We ran DFT (r2SCAN) on PbPdO2 in Imma and found that its mean net atomic charge of Pb from Bader analysis is 1.26 e, its mean net atomic charge of Pd from Bader analysis is 0.83 e and its mean net atomic charge of O from Bader analysis is -1.05 e.

We ran DFT-PBEsol on CuTa<sub>5</sub> in C2/m, #12 (on the lattice of Mo5Cu) and found that its density of states within about 0.2 eV of the Fermi energy is 0.808 states/eV per atom.

We ran r2SCAN+rVV10 shifted to the HSE06 gap on TlK<sub>6</sub>Br<sub>8</sub> in P-31m, #162 and found that its long-wavelength index of refraction is 1.97, its electronic contribution to the dielectric constant is 3.87, its real refractive index (589 nm) is 1.27, its birefringence in the long-wavelength limit is 0.074, its double refraction for 589 nm light is 0.105 and its direct absorption edge (α = 1 μm⁻¹) is 0.81 eV.

When PtRh<sub>5</sub> in P4/mmm, #123 (on the lattice of Pd5Pt) is calculated with DFT (r2SCAN), the lowest ω<sub>opt</sub>(Γ) (< 0 if imaginary) is 71.76 cm-1.